Computed values

CaRh4In3 (space group P4/mmm) by r2SCAN → perceptual lightness L* 77, a* (CIELAB colour) 2, b* value 2, C* 3
Mn9(PO4)8 (space group P-1) by r²SCAN+U → electron density-of-states effective mass 6.5 mₑ, effective density of states for electrons at room temperature 4.2e+20 cm⁻³, energy separation to the next conduction band of the same spin 0.50 eV, energy offset to the CBM of the other spin channel 0.64 eV, mh* 44 mₑ, DOS effective mass m*_DOS (holes) 9.0 mₑ
CsAlSiO4 (space group Pna2_1), negative charge carriers (e⁻) by HSE06 + SOC → peak thermoelectric power factor per relaxation time at room temperature 2.8 ×10¹⁰ W/(m K² s), peak thermoelectric power factor per relaxation time at 600 K 7.5 ×10¹⁰ W/(m K² s), peak thermoelectric power factor per relaxation time at 900 K 14 ×10¹⁰ W/(m K² s)
SrAuScSe3 (space group P2_1/m), free holes by r²SCAN + SOC (remark: The undoped crystal's own electrons and holes change the coefficient by 10 μV/K or more up to 10¹⁹ per cm³ at 300 K, up to 10²⁰ at 600 K and up to 10²⁰ at 900 K, and the second set's often at heavier doping and lower temperature too. Those values, of which some even have their sign reversed, hang on the gap, and on giving electrons and holes the same relaxation time. r2SCAN usually makes a gap too narrow. HSE06 gives these bands a gap of 0.50 eV) → Seebeck coefficient at room temperature and a carrier concentration of 1e+18 cm⁻³ 22 uV/K, Seebeck coefficient at room temperature and a carrier concentration of 1e+19 cm⁻³ 151 uV/K, Seebeck coefficient at room temperature and a carrier concentration of 1e+20 cm⁻³ 97 uV/K, Seebeck coefficient at room temperature and a carrier concentration of 1e+21 cm⁻³ 12 uV/K
CuMg14AlO16 (space group Pmmm) by r2SCAN → electron density-of-states effective mass 0.38 mₑ, effective density of states for electrons at room temperature 5.9e+18 cm⁻³, ΔE to next CB 2.29 eV, mh* 4.2 mₑ, DOS effective mass m*_DOS (holes) 7.7 mₑ, effective DOS Nv (T = 300 K) 5.4e+20 cm⁻³
CuPd2Te6 (space group P-31m) by r²SCAN+rVV10 → average interband ε₂ between 800 and 2500 nm 61
MgTeO4 (space group Cmmm), T = 300 K by r2SCAN → median heat-carrier MFP 63 nm, median vg of heat-carrying phonons 4.1 km/s, median relaxation time of heat-carrying phonons 15 ps
AgCuAl2Te4 (space group I-4), holes by HSE06 + SOC → Seebeck coefficient at 600 K and a carrier concentration of 1e+18 cm⁻³ 571 uV/K, Seebeck coefficient at 600 K and a carrier concentration of 1e+19 cm⁻³ 374 uV/K, Seebeck coefficient at 600 K and a carrier concentration of 1e+20 cm⁻³ 193 uV/K, Seebeck coefficient at 600 K and a carrier concentration of 1e+21 cm⁻³ 72 uV/K
CaMn2(P2O7)2 (space group P1) by r²SCAN+U → enthalpy of formation -2.52 eV/atom
C18H10CuN4O4 (space group P-1) by r²SCAN+rVV10 → computed smallest direct band-gap energy Eg,dir 1.67 eV
BaSrZn2Sn2 (space group P-3m1) by vdW-DF3-opt2 → volume 29.2 Å³/atom
Ba5Pu2O12 (space group P-1) by r2SCAN → volume 19.1 Å³/atom
ScTi2Pd2In3 (space group Amm2) by r2SCAN → enthalpy of formation -0.54 eV/atom
La6Al2GeS14 (space group P3) by r2SCAN (remark: signs depend on the cell's orientation) → piezoelectric stress coefficient e11 -0.04 C m⁻², piezoelectric stress coefficient e14 -0.03 C m⁻², piezoelectric stress coefficient e15 -0.16 C m⁻², piezoelectric stress coefficient e22 -0.03 C m⁻², piezoelectric stress coefficient e31 -0.42 C m⁻², piezoelectric stress coefficient e33 0.47 C m⁻²
Ba3RhZn2 (space group Pnma) by r2SCAN → electronic DOS at the Fermi energy 0.77 per eV per atom
MgInSi (space group P2_1/m) by r2SCAN → ħω_p (intraband, unscreened) 5.00 eV, lowest of the three principal unscreened plasma energies 2.52 eV, lowest plasmon energy ħω_pl 13.03 eV, solar absorptance of an opaque sample 38 %, visible transmittance T_vis at a film thickness of 10 nm 20 %, width of the photon-energy range with hyperbolic dispersion 0.21 eV